DFT results

When Mo₂WO₆ in No. 136 is calculated with r²SCAN+U, the vibrational free energy (50 K) is 70 meV/atom, the vibrational free energy (100 K) is 69 meV/atom, the vibrational free energy (200 K) is 61 meV/atom, the vibrational free energy (298 K) is 46 meV/atom, the vibrational free energy (600 K) is -34 meV/atom and the vibrational free energy (1000 K) is -196 meV/atom.
When PtSe₂F in No. 2 is calculated with r²SCAN+rVV10, the vibrational free energy (50 K) is 33 meV/atom, the vibrational free energy (100 K) is 29 meV/atom, the vibrational free energy (200 K) is 10 meV/atom, the vibrational free energy (600 K) is -153 meV/atom and the vibrational free energy (1000 K) is -388 meV/atom.
We ran r²SCAN+rVV10 on GaBiSr₂S₅ in No. 36 and found that its vibrational free energy (50 K) is 32 meV/atom, its vibrational free energy (100 K) is 28 meV/atom, its vibrational free energy (200 K) is 8 meV/atom, its vibrational free energy (298 K) is -22 meV/atom, its vibrational free energy (600 K) is -157 meV/atom and its vibrational free energy (1000 K) is -395 meV/atom.
When Sr2AgAuO4 in C2/m is calculated with r2SCAN meta-GGA, the vibrational free energy (50 K) is 47 meV/atom, the vibrational free energy (100 K) is 43 meV/atom, the vibrational free energy (200 K) is 28 meV/atom, the vibrational free energy (298 K) is 3 meV/atom, the vibrational free energy (600 K) is -112 meV/atom and the vibrational free energy (1000 K) is -323 meV/atom.
When LaPdIn in P-62m is calculated with r2SCAN meta-GGA, the vibrational free energy (50 K) is 16 meV/atom, the vibrational free energy (100 K) is 9 meV/atom, the vibrational free energy (200 K) is -22 meV/atom, the vibrational free energy (298 K) is -64 meV/atom, the vibrational free energy (600 K) is -238 meV/atom and the vibrational free energy (1000 K) is -530 meV/atom.
When CsFeS₂O₈ in No. 147 is calculated with r²SCAN+U, the vibrational free energy (50 K) is 88 meV/atom, the vibrational free energy (100 K) is 86 meV/atom, the vibrational free energy (200 K) is 75 meV/atom, the vibrational free energy (298 K) is 57 meV/atom, the vibrational free energy (600 K) is -29 meV/atom and the vibrational free energy (1000 K) is -193 meV/atom.
When GaInZnTeSe₃ in No. 1 is calculated with r²SCAN+rVV10, the vibrational free energy (50 K) is 25 meV/atom, the vibrational free energy (100 K) is 20 meV/atom, the vibrational free energy (200 K) is -4 meV/atom, the vibrational free energy (298 K) is -39 meV/atom, the vibrational free energy (600 K) is -190 meV/atom and the vibrational free energy (1000 K) is -450 meV/atom.
When AgCa in No. 63 is calculated with r2SCAN meta-GGA, the vibrational free energy (50 K) is 19 meV/atom, the vibrational free energy (100 K) is 13 meV/atom, the vibrational free energy (200 K) is -15 meV/atom, the vibrational free energy (298 K) is -54 meV/atom, the vibrational free energy (600 K) is -219 meV/atom and the vibrational free energy (1000 K) is -498 meV/atom.